Simulation summary

HSE06 predicts that Ta2Hf3VC3 (P3m1) has a ΔHf of -0.63 eV per atom.

r2SCAN+U predicts that Fr2NiF4 (I4/mmm) has a mean local plus induced spin moment per Ni atom of 2 Bohr magnetons.

r2SCAN + SOC gives α-tungstia (P4/nmm) (remark: The undoped crystal's own electrons and holes change the coefficient by 10 μV/K or more up to 10¹⁸ per cm³ at 600 K and up to 10¹⁹ at 900 K, and the second set's often at heavier doping and lower temperature too. Those values, of which some even have their sign reversed, hang on the gap, and on giving electrons and holes the same relaxation time. r2SCAN usually makes a gap too narrow. HSE06 gives these bands a gap of 1.70 eV) an equilibrium electron-hole pair density of the undoped crystal at 600 K of 3.5e+16 cm^-3 and an equilibrium electron-hole pair density of the undoped crystal at 900 K of 1e+18 cm^-3.

r2SCAN+rVV10 with HSE06 band edges predicts that an O-on-S substitution (O_S) in PtP2S6 (C2) (direct coordinates 0.24 -0.0 0.76, Wyckoff symbol 4c) has a ZPL for capture of a valence-band hole (initial charge state -1) of 1.49 eV, a reorganization energy for hole capture by the q = -1 defect of 0.48 eV, an average phonon energy for hole capture in charge state -1 of 22 meV, a HR factor S, lower limit (h⁺ capture, charge state -1) of 21.6, a classical hole capture barrier (q = -1) of 0.54 eV and an Eem (radiative h⁺ capture, initial charge -1) of 1.02 eV.

r2SCAN gives NiRuRh6 (P4/mmm) a second-order elastic constant C11 of 433 GPa, a second-order elastic constant C12 of 197 GPa, a second-order elastic constant C13 of 194 GPa, a second-order elastic constant C33 of 426 GPa, a second-order elastic constant C44 of 189 GPa and a second-order elastic constant C66 of 207 GPa.

r2SCAN+rVV10 gives Ba5Bi2OSe (P4/mmm) an effective mass of electrons in the (001) plane of 0.21 m_0 and a me* along c of 1.0 m_0.

r2SCAN gives Mg3IrGa (Pmmn) an Ir 5d partial density of states at the Fermi level per eV per Ir atom of 0.55, a Ga 4s partial density of states at the Fermi level per eV per Ga atom of 0.053 and a Ga 4p partial density of states at the Fermi level per eV per Ga atom of 0.72.

r2SCAN+U predicts that CuHg2NiF8 (P-1) has a net spin moment of 0.00 μB per atom.

r2SCAN gives Sc8C5 (C2/m) an imaginary part of the interband dielectric function at 3 eV of 8.1 and an imaginary part of the interband dielectric function at 5 eV of 6.0.

r2SCAN gives K6U2Mo4O21 (P-1) a mh* (∥ a) of 5.0 m_0.

r2SCAN with HSE06 band edges predicts that the rhodium/zinc oxide (0001) metal-semiconductor junction (remark: this method failed its lab check) has a Schottky barrier Φn of 0.73 eV and a Schottky barrier Φp of 1.77 eV.

r2SCAN gives La3YIn12 (P4/mmm) an unscreened Drude plasma frequency ħω_p of 5.45 eV, a minimum unscreened ħω_p over polarizations of 5.35 eV, a lowest-energy plasmon of 11.86 eV, a LSPR quality factor −ε′/ε″ (λ = 633 nm) of 0.81, an opaque-surface solar absorptance α_sol of 28 % and a light transmittance τv of a 10 nm layer of 20 %.

DD-r2SCANH with spin-orbit coupling gives InGa2Te3 (C2/m) a DD-r²SCANH direct–fundamental gap difference Eg,dir − Eg of 0.02 eV.

r2SCAN+rVV10 gives the R32 nickel subsulfide (10-11)/P213 cobalt monosilicide (100) interface a work of separation per unit area of 1.98 J/m², a smallest cross-interface atomic separation of 2.18 Å and a contact potential of 0.137 eV.

r2SCAN gives HfZrZn2In (Amm2) a free-carrier plasma frequency of 3.50 eV, a √⟨v_F²⟩ of 4.61 ×10⁵ m/s, a ρ·λ of 19.0 ×10⁻¹⁶ Ω m², an ωp,min of 3.20 eV, a largest principal plasma frequency of 3.97 eV and an electrical resistivity times electron mean free path (ρ·λ) for transport along the best axis of 15.1 ×10⁻¹⁶ Ω m².

PBEsol+D3(BJ) gives CsLiS (P-6m2) a bulk modulus of 30 GPa.